Calculated properties

When ScCo₃C (space group Pm3̄m) is calculated with r2SCAN meta-GGA, the volume of the conventional unit cell is 56.25 Å³ and the number of atoms in the cell is 5. We ran r2SCAN meta-GGA on TiAlO₃ (space group R3m) and found that its volume of the conventional unit cell (hexagonal axes) is 154.0 Å³ and its number of atoms in the cell is 15. We ran AM05 on ZnGa2S4 (space group Fd-3m) and found that its volume of the conventional unit cell (Z = 8) is 1031 Å³. When cubic gallium monophosphide is calculated with optB86b-vdW, the volume of the conventional unit cell (8 atoms) is 164.4 Å³. We ran r2SCAN meta-GGA on Hf2W3Pt (space group R-3m) and found that its volume of the conventional unit cell (hexagonal axes, Z = 3) is 321.2 Å³. We ran r2SCAN meta-GGA on In₄N₂PAs (space group I4̄) and found that its volume of the conventional unit cell is 328.9 Å³, its number of formula units Z is 2 and its volume per atom is 20.55 Å³. When InBiPo₃ (space group R3m) is calculated with r2SCAN+rVV10, the volume of the conventional unit cell (hexagonal axes, 15 atoms) is 526.0 Å³. When HfZrSe6 (space group Pm) is calculated with r2SCAN+rVV10, the volume of the conventional unit cell is 190.7 Å³ and the number of formula units Z is 1. We ran DFT-LDA on Cs₂RbAsF₆ (space group Fm3̄m) and found that its volume of the conventional unit cell is 768.2 Å³ and its number of formula units Z is 4. We ran r2SCAN meta-GGA on CuPdF₆ (space group P1̄) and found that its volume of the conventional unit cell is 95.12 Å³, its number of formula units Z is 1 and its volume per atom is 11.89 Å³. When W₃GaC₂ (space group P6₃/mmc) is calculated with PET-OMat-S (machine-learned potential), the volume of the conventional unit cell (Z = 2) is 150.9 Å³. When WMoO6 (space group P4/nmm) is calculated with DFT (PBE), the volume of the conventional unit cell is 230.1 Å³, the number of atoms in the cell is 16 and the volume per atom is 14.38 Å³. We ran BLYP on europic fluoride (space group Pnma) and found that its volume of the conventional unit cell is 231.0 Å³ and its number of formula units Z is 4. We ran HSE06 hybrid DFT on LaAgGa (space group P6₃/mmc) and found that its volume of the conventional unit cell is 146.6 Å³ and its number of atoms in the cell is 6. When SbAlNP (space group P3m1) is calculated with PET-OMat-S (machine-learned potential), the volume of the conventional unit cell is 78.18 Å³ and the number of formula units Z is 1. We ran DFT-LDA on LiCuAl₂Te₄ (space group I4̄) and found that its volume of the conventional unit cell is 432.4 Å³ and its number of formula units Z is 2.